First-principles data

1. ZrRuGa (P-62m): DFT (r2SCAN) bulk modulus K 180 GPa
2. Al7As3S6 (F222): r2SCAN+rVV10 bulk modulus K 57 GPa
3. La2W2Si2C (C2/m): DFT (r2SCAN) bulk modulus K 123 GPa
4. Mg2Au (P4/mmm): DFT (r2SCAN) bulk modulus K 63 GPa
5. NdBi3S6 (P21/m): r2SCAN+rVV10 bulk modulus K 48 GPa
6. Sc11Ga20NbO48 (F222): DFT (r2SCAN) bulk modulus K 183 GPa
7. HfTi5N5 (C2/m): DFT (r2SCAN) bulk modulus K 248 GPa
8. NaAgO (I4/mmm): DFT (r2SCAN) bulk modulus K 51 GPa
9. Ta3Co3Cu4 (P3m1): PET-OMat-S (machine-learned potential) bulk modulus K 155 GPa
10. YNi2In (Pmma): DFT (r2SCAN) bulk modulus K 99 GPa
11. MgLu2N (P63/mmc): PET-OMat-S (machine-learned potential) bulk modulus K 62 GPa
12. Mg2Pt3In (Cmmm): r2SCAN+rVV10 bulk modulus K 157 GPa
13. Sc2MgTi (P4/mmm): DFT (r2SCAN) bulk modulus K 58 GPa
14. Rh2AgSn4 (R-3m): DFT (r2SCAN) bulk modulus K 97 GPa
15. In2AlN3 (P63mc): DFT (r2SCAN) bulk modulus K 158 GPa
16. Pb2MnO4 (P42/mbc): r2SCAN+U bulk modulus K 71 GPa